Zn3In2O6 (P1) / DD-r2SCANH with spin-orbit coupling / calculated E_gap: 3.2 eV [experiment: Zn3In2O6 (lamellar, wurtzite-type ZnO slabs interspersed with InO3 lamella, R-3m): band gap = 2.6 eV]
CaAl2O4 (P2_1) / r2SCANh / calculated E_gap: 5.9 eV
Cs3Nb2Br9 (P6_3/mmc) / DFT-HSE06 / calculated E_gap: 1.2 eV
KEuGeS4 (P2_1) / DFT (LDA) / calculated E_gap: 0.0 eV [experiment: band gap = 1.71 eV (monoclinic)]
Mg0.233Ca0.767CN2 (R-3m), statistically disordered mixed crystal / DFT-HSE06 / calculated E_gap: 4.9 eV
Hf2PtS5Se (P3m1), +1% [1-100] uniaxial strain / HSE06+D3(BJ) / calculated E_gap: 1.0 eV
Re2O7 (P2_12_12_1) / DFT-HSE06 (remark: it relaxed far from the starting structure) / calculated E_gap: 4.4 eV
Y2FeRhGa4 (Amm2) / DFT-r2SCAN / calculated E_gap: 0.0 eV
HoAgGa (C2/m) / DFT-r2SCAN (remark: 4f levels left out) / calculated E_gap: 0.0 eV
ZrGaAl2 (I4/mmm), at 10 gigapascals / DFT-r2SCAN / calculated E_gap: 0.0 eV
Rb2LiAgThO4 (Cm) / HSE12 / calculated E_gap: 4.1 eV
Sr5Bi2Te2S6 (P-3m1) / DFT-HSE06 / calculated E_gap: 1.6 eV
C30H22N2S6 (P-1) / DFT-HSE06 / calculated E_gap: 0.6 eV
Mg4Au2In (R-3m) / HISS / calculated E_gap: 0.0 eV
CaZn2GaAl (Imm2) / DFT-HSE06 / calculated E_gap: 0.0 eV
RbTlSiS3 (C2/m) / DFT-HSE06 / calculated E_gap: 3.1 eV
C4H8Cl2CoO2 (C2/c) / DFT-HSE06 / calculated E_gap: 4.5 eV
C18H10F6 (P-1) / DFT-r2SCAN / calculated E_gap: 1.7 eV
C5H6OS2 (Pna2_1) / DFT-HSE06 / calculated E_gap: 4.0 eV
Ti20S21 (Imm2) / DFT-HSE06 / calculated E_gap: 0.0 eV
Bi2Pd3Se6 (I-43m) / DFT-HSE06 / calculated E_gap: 1.6 eV
NaCl-type GaTe, +1% [110] uniaxial strain / DFT-r2SCAN / calculated E_gap: 0.0 eV [experiment: unstrained GaTe (layered, C2/m): band gap = 1.66 eV (300 K)]
Y3PdCu2 (P4/mmm) / DFT-HSE06 / calculated E_gap: 0.0 eV
MnAmO3 (Pnma) / r2SCAN+U / calculated E_gap: 0.0 eV
tetragonal BiOI (P4/nmm), lattice parameters and atomic positions from r2SCAN+rVV10 / mBJ / calculated E_gap: 2.4 eV [experiment: band gap = 1.75 eV (tetragonal matlockite (PbFCl type))]
CBr2Se4 (Pna2_1), at 1.5 gigapascals / DD-RSH-CAM / calculated E_gap: 2.3 eV
V11Al4 (P4_2/mnm) / DFT-r2SCAN / calculated E_gap: 0.0 eV
SrPtP6 (C2/m) / DFT-PBEsol (remark: doubtful: the gap is so narrow that the bands may be crossed or inverted) / calculated E_gap: 0.1 eV
ilmenite-type CuVO3 (R-3), +4.5% uniaxial strain along [0001], other dimensions held / DFT-HSE06 / calculated E_gap: 1.5 eV
RbAgI2(100) slab (I-4m2), 9.0 Å thin film / DFT-r2SCAN / calculated E_gap: 2.8 eV
K2ZnCl4 (Pna2_1) / DFT-HSE06 / calculated E_gap: 6.0 eV
MgRu2O6 (P42/mnm) / DFT-HSE06 / calculated E_gap: 1.3 eV